1. monoclinic Ag2HgO2 (space group C2/c): HSE computed min. direct gap 1.02 eV
2. monoclinic ZnAl2S4 (zinc thioaluminate) (space group P21): HSE computed min. direct gap 3.87 eV
3. trigonal Cs2LaAcO4 (space group P-3m1): HSE computed min. direct gap 4.08 eV, crystal density 6.59 g/cm³, E_hull (compound itself excluded from the hull) 7 meV atom⁻¹
4. cubic CsLiCrO4 (cesium lithium chromate) (space group F-43m): HSE computed min. direct gap 4.45 eV
5. NH4SiCl3 (space group R3c): HSE computed min. direct gap 4.37 eV
6. orthorhombic LiPO3 (lithium metaphosphate) (space group Pbcn): HSE computed min. direct gap 7.83 eV, crystal density 2.51 g/cm³, E_hull (compound itself excluded from the hull) 8 meV atom⁻¹; vs experiment: LiPO3 (phase not stated): density = 2.461 g/cm³
7. cubic AcAg3(PO4)3 (space group Fm-3c): r²SCAN computed min. direct gap 0.78 eV
8. rhombohedral Sr3S2I2 (space group R-3m): HSE computed min. direct gap 4.00 eV